Sr3Pd4Zn2 in C2/m by r²SCAN -> spectral width of the hyperbolic regime 0.00 eV, mean imaginary part of the interband dielectric function from 800 to 2500 nm 21
LaCoNiP2 in I-4m2 by r²SCAN -> plasma frequency ω_p 3.98 eV, RMS Fermi velocity 4.73 ×10⁵ m/s, ρ_0λ product 15.7 ×10⁻¹⁶ Ω m², smallest principal plasma frequency 3.75 eV, Drude plasma energy (maximum over directions) 4.09 eV, ρλ along the most favorable axis 15.4 ×10⁻¹⁶ Ω m²
LaAgMo2O8 in I-4 by r²SCAN -> average frequency weighted by the Ag partial VDOS 76 cm^-1, average frequency weighted by the La partial VDOS 126 cm^-1, average frequency weighted by the Mo partial VDOS 282 cm^-1, average frequency weighted by the O partial VDOS 422 cm^-1
Y2CuInS4 in Cmcm, electron carriers by HSE06 + spin-orbit coupling -> Seebeck coefficient α for a doping density of 1e+18/cm³ at 600 K -593 μV/K, Seebeck coefficient α for a doping density of 1e+19/cm³ at 600 K -396 μV/K, Seebeck coefficient α for a doping density of 1e+20/cm³ at 600 K -207 μV/K, Seebeck coefficient α for a doping density of 1e+21/cm³ at 600 K -50 μV/K
GeGaBiSe in P3m1 by TM (remark: doubtful: it includes the strain energy of another functional's geometry) -> E_f -0.1 eV per atom
Li4V3Mo5N12 in P321 by r²SCAN (remark: the magnetic order is undecided) -> total magnetic moment per atom 0.1 μB per atom
HoIrSn in P-62m by r²SCAN -> DOS at the Fermi level 0.62 per eV per atom
Na3OsO5 in P3_121 by HSE06 -> electronic contribution to the dielectric constant 3.16, refr. index 1.78, refractive index anisotropy (Δn) 0.011, R (below E_g) 0.079, electronic polarisability 11.7 Å³ per formula unit
Co2SnGe2 in P-3m1 by PBEsol (remark: without LO-TO splitting) -> highest optical phonon frequency at Γ 318 cm^-1
RbAu(IO3)4 in C2 by r²SCAN shifted to the HSE06 gap -> direct-transition absorption onset at α = 1 × 10⁴ cm⁻¹ 3.76 eV, theoretical optical absorption onset relative to E_g 0.02 eV, direct-transition absorption onset at α = 10 × 10⁴ cm⁻¹ 3.92 eV, α_direct at λ = 589 nm 0.00 per μm, η_max of an ideal 0.5 μm thick solar cell (direct transitions only) 0.4 %
Tl2MnTe3O12 in R-3m by r²SCAN -> average Tl Bader charge 0.88 e, average Mn Bader charge 2.07 e, average Te Bader charge 3.49 e, average O Bader charge -1.19 e
Ba6BiP3 in P2_1/m by r²SCAN+rVV10 -> energy above hull (E_hull) 18 meV per atom, cohesive energy per atom 3.88 eV per atom, calculated density 4.66 g cm⁻³, spin-orbit-corrected formation energy per atom -1.219 eV per atom
CaAg2Al in R-3m by r²SCAN -> T_lum (film thickness 10 nm) 58 %, spectral width of the hyperbolic regime 0.00 eV, mean imaginary part of the interband dielectric function from 800 to 2500 nm 25
V2CSb in P6_3/mmc by r²SCAN -> bare conduction-electron plasma energy E_p 3.50 eV, minimum Drude plasma frequency over polarization directions 3.16 eV, lowest plasmon energy 17.92 eV, localized surface plasmon resonance quality factor −ε_1/ε_2 at 633 nm 0.24, total solar absorptance of an opaque surface 40 %, T_lum (film thickness 10 nm) 28 %
HoCrB4 in Pbam, (2 1 1)-oriented surface, outermost layer HoCrB4, subsurface HoCrB4 by r²SCAN -> displacement of surface holmium atoms away from the middle of the slab 0.07 Å, displacement of surface chromium atoms away from the middle of the slab -0.06 Å
HfSnSSe3 in Cm by rVV10 (remark: doubtful: it relaxed to a cell whose proportions differ from the given one's by over 8%) -> C33 37.43 GPa, C44 7.60 GPa, VRH Poisson's ratio 0.266
Ba2Bi2O5 in P4/mmm by r²SCAN + spin-orbit coupling (remark: The undoped crystal's own electrons and holes change the coefficient by 10 μV/K or more up to 10²⁰ per cm³ at 300 K, up to 10²⁰ at 600 K and up to 10²⁰ at 900 K, and the second set's often at heavier doping and lower temperature too. Those values, of which some even have their sign reversed, hang on the overlap, and on giving electrons and holes the same relaxation time. r2SCAN can close a real gap. HSE06 gives these bands no gap) -> σ_aa/τ at zero doping and T = 300 K 44 ×10¹⁸ per Ω m s, σ_aa/τ at zero doping and T = 600 K 45 ×10¹⁸ per Ω m s, σ_aa/τ at zero doping and T = 900 K 47 ×10¹⁸ per Ω m s, undoped electrical conductivity over relaxation time along the c axis at 300 K 32 ×10¹⁸ per Ω m s, undoped electrical conductivity over relaxation time along the c axis at 600 K 34 ×10¹⁸ per Ω m s, undoped electrical conductivity over relaxation time along the c axis at 900 K 36 ×10¹⁸ per Ω m s
AgAs2 in P2_1/c, valence-band holes by HSE06 + spin-orbit coupling -> Seebeck coefficient α for a doping density of 1e+18/cm³ at 300 K 446 μV/K, Seebeck coefficient α for a doping density of 1e+19/cm³ at 300 K 260 μV/K, Seebeck coefficient α for a doping density of 1e+20/cm³ at 300 K 147 μV/K, Seebeck coefficient α for a doping density of 1e+21/cm³ at 300 K 55 μV/K
Ca2N in Fd-3m by r²SCAN -> electron count per formula unit in the interstitial region 0.52
KCa(CO3)2 in C2/c by r²SCAN -> E_f -2.0 eV per atom
MgAg(100)/MgTiO3(01-12) interface by r²SCAN+rVV10 (remark: this method failed a lab check: work of separation) -> interface separation energy 1.14 J/m^2
a-SiO2-Al2O3-B2O3 (molar ratio 91.3:5.4:3.3) by r²SCAN+rVV10 (remark: a learned potential made the glass) -> ⟨Z*⟩ of Al 2.62 e, ⟨Z*⟩ of B 2.17 e, ⟨Z*⟩ of O -1.61 e, ⟨Z*⟩ of Si 3.22 e
Ni(NH3)2Br2 in C2/m by r²SCAN+U+rVV10 -> number of electrons in occupied 4p states per Br atom 5.6, centroid of the occupied Br 4p PDOS (E_VBM = 0) -1.47 eV
CsNi2CoO6 in P-31m by r²SCAN+U -> shear modulus G 34 GPa, Young's modulus of elasticity 87 GPa